{"compound": "RbNa4AuP2", "space_group": "R-3m", "method": "HSE03", "unit cell volume (hexagonal axes, 24 atoms) [Å³]": 626.2}
{"compound": "barium triselenide (BaSe3)", "space_group": "C2/m", "method": "DFT-LDA", "unit cell volume (Z = 2) [Å³]": 223.4}
{"compound": "AlAsSiSe", "space_group": "P3m1", "method": "rev-vdW-DF2", "unit cell volume (Z = 1) [Å³]": 97.08, "volume per atom [Å³]": 24.27}
{"compound": "LiAgScAlSe4", "space_group": "I-4", "method": "PET-OMAD-S (machine-learned potential)", "unit cell volume (16 atoms) [Å³]": 395.5}
{"compound": "Cs2Ni9In7Sb4", "space_group": "R-3m", "method": "r2SCAN+rVV10", "unit cell volume (hexagonal axes, Z = 3) [Å³]": 1393}
{"compound": "ordered CdSe0.5Te0.5", "space_group": "Pmn2_1", "method": "PET-MAD-S 1.6 (machine-learned potential)", "unit cell volume [Å³]": 255.5, "number of atoms in the cell": 8, "volume per atom [Å³]": 31.94}
{"compound": "Hf2CoPt3Si4", "space_group": "C222", "method": "PET-OMat-S (machine-learned potential)", "unit cell volume (Z = 2) [Å³]": 305.6}
{"compound": "LaNa3S3", "space_group": "R-3", "method": "DFT (PBEsol)", "unit cell volume (hexagonal axes, 42 atoms) [Å³]": 1057, "volume per atom [Å³]": 25.17}
{"compound": "CrB-type yttrium monosilicide", "method": "r2SCAN meta-GGA", "unit cell volume [Å³]": 173.8, "number of formula units Z": 4, "volume per atom [Å³]": 21.73}
{"compound": "In3AlAsSb3", "space_group": "Pmm2", "method": "PET-OMAD-S (machine-learned potential)", "unit cell volume [Å³]": 252.2, "number of formula units Z": 1, "volume per atom [Å³]": 31.53}
{"compound": "BaLaGa", "space_group": "Cmcm", "method": "DFT (PBE)", "unit cell volume (12 atoms) [Å³]": 471.2}
{"compound": "ordered Sc0.5In0.5N", "space_group": "P-4m2", "method": "SCAN", "unit cell volume [Å³]": 60.16, "number of atoms in the cell": 4}